Computed values

Formula & Space group & Method & Result \\
\hline
RuSn$_2$ intermetallic & I4/mcm & PET-OMat-S (machine-learned potential) & volume of the conventional unit cell (Z = 4) 241.0 Å³; volume per atom 20.09 Å³ \\
ReSnS$_2$Se$_2$ & P3m1 & r2SCAN+D3(BJ) & cell volume 257.9 Å³; number of formula units Z 2 \\